At the r2SCAN+rVV10 level, C20H14Te2 in C2/c, #15 shows a minimum C–H interatomic distance of 1.08 Å, a NN C–C separation of 1.37 Å and a minimum C–Te interatomic distance of 2.13 Å.
At the r2SCAN+rVV10 level, Na3LaPa2Te6 in C2/m, #12 shows a minimum Pa–Te interatomic distance of 3.14 Å, a minimum Na–Te interatomic distance of 3.17 Å and a minimum La–Te interatomic distance of 3.22 Å.
At the r2SCAN+rVV10 level, Th6Si2PTe3 in C2/m shows a minimum Th–P interatomic distance of 2.88 Å, a minimum Th–Si interatomic distance of 2.91 Å and a minimum Th–Te interatomic distance of 3.26 Å.
At the r2SCAN+rVV10 level, KBSe3 in Cc, #9 shows a minimum B–Se interatomic distance of 2.05 Å and a minimum K–Se interatomic distance of 3.33 Å.
According to r2SCAN, ScMgIrSn in F-43m has a minimum Mg–Sn interatomic distance of 2.84 Å, a minimum Sc–Ir interatomic distance of 2.84 Å and a minimum Sc–Mg interatomic distance of 2.84 Å.
At the r2SCAN level, PmYU2P4 in P2/m, #10 shows a minimum U–P interatomic distance of 2.83 Å, a minimum Y–P interatomic distance of 2.86 Å and a minimum Pm–P interatomic distance of 2.90 Å.
At the r2SCAN level, LaPdIn in Pnma shows a minimum Pd–In interatomic distance of 2.81 Å and a minimum La–Pd interatomic distance of 2.93 Å.
According to r2SCAN, Zr2CoIr2CuAl2 in P-4m2, #115 has a minimum Co–Al interatomic distance of 2.70 Å, a minimum Ir–Al interatomic distance of 2.70 Å, a minimum Zr–Co interatomic distance of 2.71 Å, a minimum Zr–Ir interatomic distance of 2.71 Å and a minimum Zr–Cu interatomic distance of 2.72 Å.
According to r2SCAN+U+rVV10, KFeCl4 in Pnna, #52 has a minimum Fe–Cl interatomic distance of 2.21 Å and a minimum K–Cl interatomic distance of 3.17 Å.
According to r2SCAN, La2NbO5 in I4/m has a minimum Nb–O interatomic distance of 1.93 Å and a minimum La–O interatomic distance of 2.42 Å.
At the r2SCAN level, Mn2RuSi in F-43m, #216 shows a NN Mn–Mn separation of 2.55 Å, a minimum Mn–Ru interatomic distance of 2.55 Å and a minimum Mn–Si interatomic distance of 2.55 Å.
At the r2SCAN level, MgNi3P2 in C2/m shows a minimum Ni–P interatomic distance of 2.14 Å, a minimum Mg–P interatomic distance of 2.69 Å and a minimum Mg–Ni interatomic distance of 2.73 Å.
According to r2SCAN, Cs2CdF5 in P4/mmm, #123 has a minimum Cd–F interatomic distance of 2.08 Å and a minimum Cs–F interatomic distance of 3.18 Å.
At the r2SCAN level, CeIr2 in Fd-3m shows a NN Ir–Ir separation of 2.68 Å and a minimum Ce–Ir interatomic distance of 3.14 Å.
At the r2SCAN level, Sr5AuIn4 in P4/mmm, #123 shows a minimum Sr–Au interatomic distance of 3.36 Å and a minimum Sr–In interatomic distance of 3.47 Å.
According to r2SCAN+rVV10, AgGaSnSe4 in I-4, #82 has a minimum Ga–Se interatomic distance of 2.41 Å, a minimum Sn–Se interatomic distance of 2.56 Å and a minimum Ag–Se interatomic distance of 2.64 Å.